Y4In2N (I4/mmm), temperature: 300 / r2SCAN / Γ_4ph/Γ_total of heat-carrying phonons at room temperature (r2SCAN, BTE) 14.6 % / phonon mean-free-path at a normalised accumulated thermal conductivity of 0.5 at room temperature (Peierls–Boltzmann equation, r²SCAN) 24.3 nm
Sr3Au2Al3 (Cmcm) / r2SCAN / average net Bader charge per Sr atom 1.32 e / average net Bader charge per Au atom -2.65 e / average net Bader charge per Al atom 0.45 e
Sr3Co2NbO9 (C2) / r2SCAN+U and HSE06 / piezoelectric stress coefficient e33 maximized over crystal orientation 2.73 C/m² / maximum d33 over all directions 32.1 pC/N / largest shear piezoelectric strain coefficient 144 pC/N / hydrostatic piezoelectric strain coefficient (magnitude) 2.0 pC/N / maximum g33 over all directions 47.5 mV m/N / maximum thickness-mode electromechanical coupling coefficient k_t² 5.1 %
CrRh (Pmma) / HSE06 / density of states within about 0.2 eV of the Fermi energy 0.832 states/eV per atom / Fermi-surface average of vF 4.347 10⁵ m/s